## Tl4Sn5Sb8Se24 (space group C2/m, #12)
HSE06 results
theoretical E_gap: 0.06 eV

## SrNi2Pt (space group R-3m, #166)
r²SCAN results
R at λ = 450 nm: 53 %
R at λ = 550 nm: 48 %
R at λ = 633 nm: 52 %
R at λ = 650 nm: 53 %

## Sc2Mg3Pt4 (space group C2/m, #12)
r²SCAN results
L* value: 81
a* value: 2
color parameter b*: 13
chroma (C*ab): 14

## SrRh2SiGe (space group P4/nmm, #129)
PET-MAD-S 1.6 (machine-learned potential) results
enthalpy of formation: -0.84 eV per atom

## Nb6PtPb (space group F4132, #210)
r²SCAN results
modulus of rigidity: 68 GPa
Young modulus: 181 GPa

## CdCo2F6 (space group P-31m, #162)
r2SCAN+rVV10 results
effective mass of electrons: 0.49 mₑ

## CdAsP (space group I212121, #24), selenium at the phosphorus position, in the growth limit that most favours this defect
r2SCAN with HSE06 band edges results
charge-state +1 formation energy (EF at the VB maximum): 0.25 eV
charge-state 0 formation energy (EF at the VB maximum): 1.39 eV

## alpha-zinc phosphide, temperature: 300
Boltzmann equation in r2SCAN results
mean fractional phonon linewidth at T = 300 K from r²SCAN Boltzmann transport calculations: 9.95 %